Computed values

TiHfSr2O6 (P4/mmm) by PBE => unit-cell volume 131.9 Å³, number of formula units Z 1